First-principles data

formula; symmetry; case; theory; remark; surface energy per unit area [J/m²]
Bi1 Se3 Tb1; R3m; (01-18) facet; r²SCAN+D4; -; 0.5
Ba1 O6 Pb2 Sr1; Fm-3m; (110) facet; DFT (r2SCAN); perhaps lowered by a distortion; 1.1
Co1 Fe1 Pt1; P-6m2; (11-20) facet, slab thickness = 10.2 Å; SevenNet-l3i5 (machine-learned potential); -; 2.5
HfZrCu; I4mm; (107) surface; DFT (r2SCAN); -; 2.0
As4 Hf3 Ti1; P3m1; (11-20) facet, slab thickness = 7.4 Å; DFT (PBEsol); -; 1.6
Bi1 F2 Sr2; I4/mmm; (101) facet, slab thickness = 7.8 Å; DFT (PBEsol); -; 0.6
As5 Ca1 Co4 Ge1 Na1 Ti2 W2; Pm; (001) facet, without spin polarization; DFT (r2SCAN); may be polar; 0.9
Hf3 O12 Tl4; P-1; (111) facet; DFT (r2SCAN); -; 0.7
tricalcium tungstate; R-3; (01-12) facet; r²SCAN+rVV10; -; 1.2
Fe1 Gd1 Ni4; Cmmm; (221) facet; DFT (r2SCAN); -; 2.1
Ba2 Hf3 O8; C2/m; (110) facet, slab thickness = 5.7 Å; DFT (PBEsol); -; 0.9
Rh1 Sn2; I4/mcm; (101) facet, outermost layer Sn, subsurface Rh; DFT (r2SCAN); -; 0.8
N4 O2 Ti9; P-3c1; (10-13) facet; DFT (r2SCAN); -; 2.3
C1 N1 Nb2; P-6m2; (11-20) facet, slab thickness = 7.5 Å; PET-MAD-S 1.6 (machine-learned potential); -; 3.1
Li2Ir2Zn3Ga; Pn-3m; (111) surface; DFT (r2SCAN); -; 1.2
Ga4 Ge5 La2 Lu10 Mg9 O48 Ta2; I-4; (110) facet; DFT (r2SCAN); may be polar; 1.5
Nb2 Ru3 Ti1; P-3m1; (11-20) facet, slab thickness = 8.8 Å; r²SCAN+SOC; doubtful: it includes the strain energy of another functional's geometry; 2.1
O1 Sc2 Sn2 Ti2; I4/mmm; (100) facet, slab thickness = 4.1 Å; DFT (PBEsol); -; 1.5
barium fluorotitanate; R-3m; (11-20) facet, slab thickness = 7.4 Å; hybrid DFT (HSE06); -; 0.2
Ca2 Ga3 Ge1; P3m1; (0001) facet; DFT (r2SCAN); -; 0.9
LiZn2ScS4; P3m1; (0001) surface; r²SCAN+rVV10; may be polar; 1.3
CuInCr4S8; F-43m; (110) surface, ending in S over CrS and CuInCr2S4; DFT (r2SCAN); -; 0.8
Cu6 Ge1 Zn1; P-6m2; (30-31) facet; DFT (r2SCAN); -; 1.3
Os1 Sc2; Pnma; (011) facet; DFT (r2SCAN); -; 1.5
Al1 Ga1 P2; P-4m2; (001) facet; r²SCAN+rVV10; -; 1.4
Ga3 Sr2; Cmcm; (001) facet, slab thickness = 6.5 Å; DFT (PBEsol); -; 0.9
Ga2 In1 P2 Sb1; Cm; (010) facet, slab thickness = 6.2 Å; PET-OMAD-S (machine-learned potential); -; 0.7
N2 Sn1 Zr3; P6_3/mmc; (20-21) facet; DFT (r2SCAN); -; 1.6
Al6 Lu17 O36 V1; P1; (101) facet; DFT (r2SCAN); may be polar; 1.8
Fe1 Ni1 Y6; P2_1/m; (11-1) facet; DFT (r2SCAN); -; 1.1
Fe2 Ga1 Mn1; I4/mmm; (112) facet, outermost layer Fe2 Ga1 Mn1, subsurface Fe2 Ga1 Mn1; DFT (r2SCAN); -; 1.7
Al9 C5 Mn2 N1; P3m1; (0001) facet; DFT (r2SCAN); -; 0.9